Simulation summary

We ran r2SCAN on Ba4PdPt3Si4 in R3, #146 and found that its volume of the conventional unit cell (hexagonal axes) is 896.4 Å³ and its number of atoms in the cell is 36.
We ran PET-OMAD-S (machine-learned potential) on ZrTaMoSi6 in P2, #3 and found that its unit cell volume (Z = 1) is 130.6 Å³.
When Rh6CoNiAl8 in I4/mmm, #139 is calculated with r²SCAN+rVV10, the volume of the conventional unit cell is 407.0 Å³ and the number of atoms in the cell is 32.
When VFe2Pd6 in Fmmm, #69 is calculated with MACE-MPA-0 (machine-learned potential), the conventional cell volume (36 atoms) is 520.9 Å³.
We ran r²SCAN+rVV10 on Si3Te2Se in P-3m1, #164 and found that its cell volume V is 135.3 Å³ and its number of atoms in the cell is 6.
We ran PET-OMAD-S (machine-learned potential) on Hg2GeSe4 in I-42m and found that its unit-cell volume is 387.3 Å³ and its number of atoms in the cell is 14.
When defect pyrochlore lead metastannate is calculated with r2SCAN, the unit cell volume is 1198 Å³ and the number of atoms in the cell is 80.
We ran PBE on ordered GaAs0.75Sb0.25 in Amm2, #38 and found that its unit cell volume (16 atoms) is 407.7 Å³ and its volume per atom is 25.48 Å³.
We ran PBEsol on RbKPdBrCl3 in Pm, #6 and found that its cell volume V is 217.9 Å³ and its number of atoms in the cell is 7.
We ran PET-OMat-S (machine-learned potential) on Co5PdNi6 in Cmmm and found that its cell volume (Z = 2) is 269.7 Å³.
When Ba2SrCaSb2 in P-4m2, #115 is calculated with r2SCAN, the unit-cell volume is 234.5 Å³ and the number of atoms in the cell is 6.
When BaAu2 in P6/mmm, #191 is calculated with r2SCAN, the unit cell volume is 86.34 Å³ and the number of formula units Z is 1.
We ran LDA on LaAlIn2O6 in R-3 and found that its unit-cell volume (hexagonal axes) is 403.8 Å³ and its number of formula units Z is 3.
We ran PBEsol on Au4CuBi4 in I-42m and found that its conventional cell volume is 423.6 Å³ and its number of formula units Z is 2.
When SrAuZn2Si in Imm2, #44 is calculated with r2SCAN, the cell volume (10 atoms) is 198.4 Å³ and the volume per atom is 19.84 Å³.
When Ba3LaO4 in I4/mmm is calculated with PBEsol, the conventional cell volume (16 atoms) is 310.7 Å³.